Computed values

monoclinic InAl3Sb2As2 (Cm, monoclinic), +1.6% biaxial strain in the (010) plane by TASK -> calculated lowest direct band-gap energy E_dir 1.003 eV
tetragonal Ca2ZnY (P4mm, tetragonal) by r2SCAN -> volume per atom 31.6 Å³/atom
cubic Cs2LiAmAt6 (Fm-3m, cubic) by r2SCAN+rVV10 -> calculated Eg (direct) 0.10 eV, calculated band gap with SOC 0.00 eV
triclinic Ca3Y3N5 (P-1, triclinic) by r2SCAN -> modulus of rigidity 59.7 GPa, E 147 GPa, negative ratio of transverse to axial strain 0.23, ρ_calc 4.08 g/cm³, bulk modulus B 91.6 GPa, universal elastic anisotropy index 0.29
monoclinic LaCuS2 (P2_1/c, monoclinic), sulfur monovacancy, site 4e at 0.42 0.12 0.72 by HSE06 (remark: further charges may be stable) -> trap level Et − Ev (+2/0) 1.25 eV, trap depth Ec − Et (+2/0) 0.95 eV, acceptor ionization energy (0/-1) 1.95 eV, trap depth Ec − Et (0/-1) 0.25 eV, trap level Et − Ev (-1/-2) 2.11 eV, trap depth Ec − Et (-1/-2) 0.08 eV
monoclinic lutetium hafnate (C2/m, monoclinic) by r2SCAN -> F_vib including zero-point energy at 50 K 61 meV atom⁻¹, F_vib including zero-point energy at 100 K 58 meV atom⁻¹, F_vib including zero-point energy at 200 K 46 meV atom⁻¹, F_vib including zero-point energy at 298 K 26 meV atom⁻¹, F_vib including zero-point energy at 600 K -74 meV atom⁻¹, F_vib including zero-point energy at 1000 K -261 meV atom⁻¹
hexagonal CdAl5 (P6/mmm, hexagonal) by r2SCAN+rVV10 -> ρ_calc 3.63 g/cm³, cohesive energy per atom 3.09 eV/atom, density of states at the Fermi level 0.395 per eV per atom
monoclinic Zr3BiTe (P2_1/m, monoclinic) by r2SCAN+rVV10 -> real part of the dielectric function at 633 nm 1.5, optical dielectric constant (imaginary part, 633 nm) 17
Zr4CuO2 (Cmcm) by PBEsol -> incompressibility 177 GPa
tetragonal RuAl5 (I4/mcm, tetragonal) by r2SCAN -> reflectance at 450 nm 47 %, reflectance at 550 nm 50 %, reflectance at 633 nm 48 %, reflectance at 650 nm 48 %
rhombohedral Cu3MgFe2O8 (R-3m, rhombohedral) by r2SCAN+U -> relative change in magnetic moment per unit volumetric strain, (dM/M)/(dV/V) 0.21, bulk modulus B 189 GPa
tetragonal germanium disulphide (I-42d, tetragonal), iodine substituting for sulfur, 1 in 20 by r2SCAN -> energy of substitution 1.41 eV
orthorhombic NpO2Cl2 (Pnma, orthorhombic) by r2SCAN+U -> volume per atom 21.5 Å³/atom
monoclinic MgHf2Au6 (C2/m, monoclinic) by r2SCAN -> density of electronic states at εF 0.31 per eV per atom
CoAsS (P213) by r2SCAN -> NLO coefficient d_powder 9.26 pm/V, max. d_SHG (all polarizations parallel) 12.6 pm/V, index of refraction 4.336, nonlinear optical Miller delta δM 0.002 pm/V
tetragonal Zr6CuAg (I4/mmm, tetragonal) by r2SCAN -> number of electrons in occupied 4d states per Zr atom 3.1, occupied Zr 4d band centre relative to EF -1.50 eV, number of electrons in occupied 3d states per Cu atom 9.7, occupied Cu 3d band centre relative to EF -3.22 eV, number of electrons in occupied 4d states per Ag atom 9.7, occupied Ag 4d band centre relative to EF -5.69 eV
monoclinic vanadyl trifluoride (P2_1/c, monoclinic) by DD-r2SCANH -> DD-r²SCANH Eg(min. direct) − Eg(fundamental) 0.02 eV
rhombohedral Mn6Co3Sn7 (R-3m, rhombohedral), double counting: fixed, kelvin: 600 by r2SCAN+DMFT at 600 K with a fixed double counting -> proportion of states on the magnetic ions at the poorer edge of the DMFT band gap, defined as 0 if the gap is absent or set by a broad band 0.00 %
monoclinic HfZrTi2S4Se4 (C2/m, monoclinic) by vdW-DF-cx (remark: doubtful: it includes the strain energy of another functional's geometry) -> energy relative to the composition-weighted average of ZrTiS2Se2 and HfTiS2Se2 in their P2/m forms 0.182 meV atom⁻¹
tetragonal Sc2Cu2Bi (P4/mbm, tetragonal) by r2SCAN -> principal EFG component Vzz at the Sc site -4.20 ×10²¹ V/m², ηQ(Sc) 0.20, Sc quadrupolar coupling constant CQ (absolute value) 22.3 MHz, Sc NQR frequency ν_NQR (highest line) 4.77 MHz, principal EFG component Vzz at the Cu site 3.63 ×10²¹ V/m², ηQ(Cu) 0.07
SrPt12B6 (R-3m) by r2SCAN -> principal EFG component Vzz at the Sr site -2.04 ×10²¹ V/m², ηQ(Sr) 0.00, Sr quadrupolar coupling constant CQ (absolute value) 15.0 MHz, Sr NQR frequency ν_NQR (highest line) 2.50 MHz, principal EFG component Vzz at the B site 1.77 ×10²¹ V/m², ηQ(B) 0.00
CdI (R-3m), (10-17) surface by r2SCAN+rVV10 -> specific surface energy 0.21 J m⁻²
zircon-type scandium orthoarsenate (I4_1/amd, tetragonal) by r2SCAN -> formation energy from the elements -2.50 eV/atom
tetragonal NbNi2Zn (P4/mmm, tetragonal) by r2SCAN -> incompressibility 187 GPa
MgLuScB6 (P-6m2) by AM05 (remark: doubtful: it includes the strain energy of another functional's geometry) -> formation energy from the elements -0.56 eV/atom
tetragonal AgAlGeSe4 (I-4, tetragonal), electron transport by HSE06 with spin–orbit coupling -> thermopower S with 1e+18 carriers/cm³ at 600 K -545 uV/K, thermopower S with 1e+19 carriers/cm³ at 600 K -349 uV/K, thermopower S with 1e+20 carriers/cm³ at 600 K -174 uV/K, thermopower S with 1e+21 carriers/cm³ at 600 K -80 uV/K
rhombohedral copper trifluoride (R-3c, rhombohedral), at 600 K by r2SCAN -> phonon frequency at 50% of cumulative κ_lat (grain size 100 nm) 101 cm⁻¹, phonon frequency at 90% of cumulative κ_lat (grain size 100 nm) 306 cm⁻¹
orthorhombic Zn2GaO2N (Cmc2_1, orthorhombic), gallium monovacancy, in equilibrium with the phases into which the crystal would decompose by r2SCAN with HSE06 band edges -> formation energy (EF = Eg/2) 5.80 eV
tetragonal ScPd6As (P4/mmm, tetragonal) by r2SCAN -> density of electronic states at εF 0.30 per eV per atom
K3LaSc2Te6 (C2/m) by r2SCAN+rVV10 -> formation energy from the elements -1.55 eV/atom
tetragonal praseodymium monobismuthide (P4/mmm, tetragonal) by r2SCAN+rVV10 -> interband imaginary permittivity ε″ at 3 eV 18, interband imaginary permittivity ε″ at 5 eV 7.1
trigonal SrAg2Se2 (P-3m1, trigonal) by HSE06 (remark: without LO-TO splitting) -> highest Γ-point phonon frequency 160 cm⁻¹